{"formula": "Ti3NiS6", "sg": "#148", "xc": "MACE-MPA-0 (machine-learned potential)", "unit-cell volume (hexagonal axes) [Å³]": 512.7, "number of atoms in the cell": 30}
{"formula": "Lu2MoO6", "sg": "#121", "xc": "r2SCAN", "conventional cell volume (Z = 2) [Å³]": 244.4, "volume per atom [Å³]": 13.58}
{"formula": "CaZn2", "sg": "#74", "xc": "MS2", "cell volume [Å³]": 243.6, "number of atoms in the cell": 12}
{"formula": "Fe2CoNi5", "sg": "#47", "xc": "EAM (force field)", "cell volume V (8 atoms) [Å³]": 88.99}
{"formula": "CaFe2Al3", "sg": "#123", "xc": "TM", "unit-cell volume [Å³]": 93.85, "number of formula units Z": 1}
{"formula": "K4H4TeSSe2", "sg": "#8", "xc": "optB88-vdW", "unit cell volume [Å³]": 619.6, "number of formula units Z": 2}
{"formula": "Na4BaAs2", "sg": "R-3m", "xc": "PBEsol", "volume of the unit cell (hexagonal axes, Z = 3) [Å³]": 555.5, "volume per atom [Å³]": 26.45}
{"formula": "SrCu2GeP", "sg": "#107", "xc": "optB88-vdW", "unit cell volume [Å³]": 182.8, "number of atoms in the cell": 10}
{"formula": "Ca6SeS5", "sg": "#189", "xc": "LDA", "unit cell volume [Å³]": 269.2, "number of formula units Z": 1}
{"formula": "Nb3Ir", "sg": "#223", "xc": "vdW-DF3-opt1", "volume of the unit cell (8 atoms) [Å³]": 134.7}
{"formula": "BaAg2MnV2O8", "sg": "P-3", "xc": "r2SCAN+U", "volume of the conventional unit cell (Z = 1) [Å³]": 194.9, "volume per atom [Å³]": 13.92}
{"formula": "Sn2PbSi", "sg": "#5", "xc": "HSE06", "volume of the conventional unit cell (Z = 4) [Å³]": 513.0}